DFT results

Q: What does r²SCAN give for monoclinic Nb2Mn3Fe (space group C2)?
A: The G-modulus is 89.6 GPa, the modulus of elasticity is 217 GPa, the ν is 0.21, the mass per unit volume is 7.91 g/cm3, the bulk modulus of elasticity is 127 GPa and the A_U is 0.08.

Measurements on Li2SiO3 (Cmc21) find a density of 2.52 g/cm³ (298 K).
Task: estimate the r²SCAN result for orthorhombic Li2SiO3 (space group Cmc21).
Answer: G-modulus 55.2 GPa, modulus of elasticity 135 GPa, ν 0.23, mass per unit volume 2.55 g/cm3, bulk modulus of elasticity 82.1 GPa and A_U 0.20

Q: What does r²SCAN give for Sc3MoMn8 (space group P1)?
A: The G-modulus is 63.4 GPa, the modulus of elasticity is 147 GPa, the ν is 0.16, the mass per unit volume is 5.79 g/cm3, the bulk modulus of elasticity is 71.8 GPa and the A_U is 0.06.

Task: estimate the r2SCAN+rVV10 result for monoclinic Bi2Zn2Mn3In4Te8 (space group C2).
Answer: G-modulus 16 GPa and modulus of elasticity 41 GPa